When Cl on O's site in LiTa3O8 (C2/c) (site 8f at 0.15 0.05 0.06) is calculated with r2SCAN with HSE06 band edges, the emission width at 300 K (hole capture at charge 0) is 0.60 eV.
We ran r2SCAN+rVV10 with HSE06 band edges on iodine-site tellurium (Te(I)) in Rb₂K₂OI₂ (I4/mmm) (remark: further charges may be stable) and found that its emission width at 300 K (electron capture at charge 0) is 0.39 eV.
We ran r2SCAN with HSE06 band edges on Ti on Ta's site in Li7TaO6 (R3) and found that its emission width at 300 K (electron capture at charge 0) is 0.78 eV.
When antisite arsenic on the indium sublattice (As(In)) in InAl₃As₄ (P-43m) is calculated with DD-RSH-CAM, the emission width at 300 K (hole capture at charge 0) is 0.22 eV.
We ran r2SCAN with HSE06 band edges on N on O's site in PbTiO3 (C2/c) (site 8f at 0.1 0.44 0.92) and found that its emission width at 300 K (electron capture at charge 0) is 0.58 eV.
We ran r2SCAN with HSE06 band edges on the oxygen vacancy (V(O)) in HfNb₃O₆ (R-3) (Wyckoff site 18f, x = 0.02, y = 0.2, z = 0.67) (remark: further charges may be stable) and found that its emission width at 300 K (hole capture at charge -1) is 0.39 eV.
When a hydrogen interstitial defect (Hᵢ) in Li₂TaNbO₆ (R3) is calculated with r2SCAN with HSE06 band edges, the emission width at 300 K (hole capture at charge 0) is 0.68 eV.
When Se vacancy in CaGa2Se4 (Fddd) (site 32h at 0.0 0.25 0.66) is calculated with r2SCAN with HSE06 band edges (remark: further charges may be stable), the emission width at 300 K (hole capture at charge -1) is 0.39 eV.
When a native sulfur interstitial (Sᵢ) in HgCdS₂ (Pna2₁) is calculated with r2SCAN+rVV10 with HSE06 band edges, the emission width at 300 K (electron capture at charge +1) is 0.36 eV.
We ran r2SCAN with HSE06 band edges on antisite magnesium on the aluminum sublattice (Mg(Al)) in magnesium aluminate (Cmcm) (remark: further charges may be stable) and found that its emission width at 300 K (electron capture at charge 0) is 0.81 eV.
When oxygen-site chlorine (Cl(O)) in gallium iodate (P6₃) (6c site (0.05, 0.22, 0.89)) is calculated with r2SCAN with HSE06 band edges, the emission width at 300 K (hole capture at charge 0) is 0.69 eV.
When a native tin interstitial (Snᵢ) in AgSnO(PO₄) (C2/c) is calculated with r2SCAN with HSE06 band edges (remark: further charges may be stable), the emission width at 300 K (hole capture at charge 0) is 0.47 eV.
We ran r2SCAN with HSE06 band edges on O on F's site in Ba2CaF6 (Immm) (site 8l at 0 0.23 0.15) and found that its emission width at 300 K (electron capture at charge 0) is 0.71 eV.
When yttrium-site zirconium (Zr(Y)) in YSc₃O₆ (Ia-3) is calculated with r2SCAN with HSE06 band edges, the emission width at 300 K (hole capture at charge 0) is 0.64 eV.
We ran DD-RSH-CAM on W on Al's site in α-Al2O3 (R-3c) and found that its emission width at 300 K (hole capture at charge 0) is 0.81 eV.
We ran r2SCAN with HSE06 band edges on oxygen-site chlorine (Cl(O)) in magnesite (magnesium carbonate) and found that its emission width at 300 K (hole capture at charge 0) is 1.08 eV.
We ran r2SCAN+rVV10 with HSE06 band edges on selenium-site bromine (Br(Se)) in BaAsSe₃ (P2₁/c) (at (0.13, 0.19, 0.95) on a 4e lattice site) (remark: further charges may be stable) and found that its emission width at 300 K (electron capture at charge +1) is 0.44 eV.
When aluminum-site cerium (Ce(Al)) in 2H-aluminum nitride is calculated with r2SCAN with HSE06 band edges, the emission width at 300 K (hole capture at charge 0) is 0.53 eV.
When V on Si's site in 10H-SiC (P3m1) (site 1c at 2/3 1/3 0.7) is calculated with r2SCAN with HSE06 band edges, the emission width at 300 K (hole capture at charge 0) is 0.40 eV.
We ran r2SCAN with HSE06 band edges on the oxygen vacancy (V(O)) in SrBe₃O₄ (P-62c) (2d site at (2/3, 1/3, 0.25)) (remark: further charges may be stable) and found that its emission width at 300 K (hole capture at charge +1) is 0.85 eV.
When Sr on In's site in bixbyite In2O3 (Ia-3) (site 8a at 0 0 0) is calculated with r2SCAN with HSE06 band edges, the emission width at 300 K (electron capture at charge 0) is 0.56 eV.
We ran r2SCAN with HSE06 band edges on a hydrogen interstitial defect (Hᵢ) in TiSnO₄ (I4₁md) (remark: further charges may be stable) and found that its emission width at 300 K (hole capture at charge 0) is 0.62 eV.
We ran r2SCAN with HSE06 band edges on calcium-site cerium (Ce(Ca)) in Ca₂Zr₃O₈ (C2/m) (remark: further charges may be stable) and found that its emission width at 300 K (hole capture at charge +1) is 0.64 eV.
When iodine-site tellurium (Te(I)) in rhombohedral bismuth triiodide is calculated with r2SCAN+rVV10 with HSE06 band edges, the emission width at 300 K (electron capture at charge 0) is 0.37 eV.
We ran r2SCAN with HSE06 band edges on interstitial Ag in ZrO2 (P42/nmc) (remark: further charges may be stable) and found that its emission width at 300 K (electron capture at charge +2) is 0.65 eV.
We ran r2SCAN with HSE06 band edges on a native oxygen interstitial (Oᵢ) in Ruddlesden–Popper Sr₃Ti₂O₇ (I4/mmm) and found that its emission width at 300 K (hole capture at charge -2) is 0.61 eV.
We ran r2SCAN+rVV10 with HSE06 band edges on S vacancy in GeSeS (P21/c) and found that its emission width at 300 K (hole capture at charge -1) is 0.38 eV.
We ran r2SCAN with HSE06 band edges on antisite germanium on the calcium sublattice (Ge(Ca)) in orthorhombic calcium metagermanate perovskite (remark: further charges may be stable) and found that its emission width at 300 K (hole capture at charge 0) is 0.69 eV.
We ran r2SCAN+rVV10 with HSE06 band edges on a native barium interstitial (Baᵢ) in Ba₂TiS₄ (P2₁/m) (remark: further charges may be stable) and found that its emission width at 300 K (hole capture at charge +1) is 0.40 eV.
We ran r2SCAN with HSE06 band edges on a native oxygen interstitial (Oᵢ) in cadmium pyroborate (P-1) and found that its emission width at 300 K (electron capture at charge -1) is 0.73 eV.
We ran DD-RSH-CAM on selenium-site tin (Sn(Se)) in 2H-tungsten diselenide (P6₃/mmc) and found that its emission width at 300 K (electron capture at charge 0) is 0.21 eV.
When Ni on Zn's site in Zn2GaO2N (Cmc21) is calculated with r2SCAN with HSE06 band edges (remark: further charges may be stable), the emission width at 300 K (electron capture at charge +1) is 0.48 eV.